DFT results

Calculations on K₂MnI₂Cl₂ (space group #12) with r2SCAN+U+rVV10 yield a magnetic moment of 0.00 μB/formula unit. With r2SCAN+rVV10, we obtain for BaH(BH₄) (space group #216) a magnetic moment of 0.00 μB/formula unit. Calculations on Ti₆O₁₁ (space group #38) with r2SCAN+U yield a magnetic moment of 1.00 μB/formula unit. Calculations on Ni₂₆Zn₈N₉ (space group #38) with r²SCAN yield a magnetic moment of 0.00 μB/formula unit. With HSE06, we obtain for Pb5O8 (space group R-3m) a magnetic moment of 0.00 μB/formula unit. With r²SCAN, we obtain for Zn₂Ga (space group #187) a magnetic moment of 0.00 μB/formula unit. Calculations on Co₂Nb₄Te₁₃ (space group #12) with r2SCAN+rVV10 yield a magnetic moment of 0.00 μB/formula unit. Calculations on CsCaAuHg₃ (space group #156) with r²SCAN yield a magnetic moment of 0.00 μB/formula unit.